Calculated properties

Ti-Rh-Al compound TiRh₂Al₃ (space group P4/mmm); PET-OMat-S (machine-learned potential); Voigt–Reuss–Hill shear modulus: 83.99 GPa; VRH Young's modulus: 211.6 GPa; elastic constant C11: 261.7 GPa; elastic constant C12: 81.62 GPa; elastic constant C13: 108.5 GPa; elastic constant C33: 203.6 GPa
La-Pd-Cu-Ga compound LaPd₄CuGa₂ (space group R3̄m); r²SCAN; intraband plasma frequency: 4.70 eV; root-mean-square Fermi velocity: 5.97 ×10⁵ m/s; ρ0λ product: 14.3 ×10⁻¹⁶ Ω m²; ħω_p,min: 3.75 eV; maximum plasma frequency: 5.11 eV; product of resistivity and electron mean free path along the most favourable axis: 12.1 ×10⁻¹⁶ Ω m²
SrLaTe₂ (strontium lanthanum telluride) (space group P3̄m1); r2SCAN+rVV10; interband contribution to ε2 at 3 eV: 1.7; interband contribution to ε2 at 5 eV: 9.1
RbKAgH₃ (rubidium potassium silver hydride) (space group P2₁/m); r²SCAN; V/N: 23 Å^3/atom
CdPb₃Sn₂Se₆ (cadmium lead tin selenide) (space group Pm), at 3 GPa; r²SCAN; lowest optical phonon frequency at Γ (imaginary shown as negative): 29.61 1/cm
Ta₂NbSb (tantalum niobium antimonide) (space group P4₂/mmc); r²SCAN; CIELAB lightness L*: 79; CIELAB red-green coordinate a*: 0.00; yellowness (b*): -2; CIELAB chroma C*: 2
ZnIn2Se2S2 (space group P1), In vacancy, site 1a at 0.5 0.49 0.0; r2SCAN+rVV10 with HSE06 band edges; transition level ε(2+/3+) measured from the VBM: 0.04 eV; transition level ε(2+/3+) measured down from the CBM: 2.15 eV; transition level ε(+/2+) measured from the VBM: 0.26 eV; transition level ε(+/2+) measured down from the CBM: 1.93 eV; transition level ε(−/+) measured from the VBM: 0.95 eV; transition level ε(−/+) measured down from the CBM: 1.23 eV
Zr₂PtGe (zirconium platinum germanide) (space group P2₁/m), (010) surface plane, 3.9 Å film; HSE; E_vac − EF: 3.8 eV